FeV2O6 (C2/m, #12), double counting: following, bands: pbesol, kelvin: 600, wavelength: 633 by PBEsol+DMFT at 600 K with no U on the anions => paramagnetic-phase gap from DMFT optics 0.9 eV, DMFT reflectance at 633 nm 25 %, DMFT absorption coefficient at 633 nm 8.7 per μm, photon energy at α = 5 × 10⁴ cm⁻¹ for an insulator in DMFT 1.7 eV, DMFT solar absorptance of an insulating film 200 nm thick 63 %